Calculated properties

1. Sr3Ge4 [#71]: DFT-r2SCAN reflectance (450 nm) 44 %, reflectance (550 nm) 33 %, reflectance (633 nm) 30 %, reflectance (650 nm) 30 %
2. La3Ni8Cu [#160]: DFT-r2SCAN reflectance (450 nm) 53 %, reflectance (550 nm) 55 %, reflectance (633 nm) 55 %, reflectance (650 nm) 56 %
3. Ti2Sb [#62]: DFT-r2SCAN reflectance (450 nm) 47 %, reflectance (550 nm) 51 %, reflectance (633 nm) 52 %, reflectance (650 nm) 52 %
4. Pt2Ga5 [#15]: DFT-r2SCAN reflectance (450 nm) 63 %, reflectance (550 nm) 62 %, reflectance (633 nm) 61 %, reflectance (650 nm) 61 %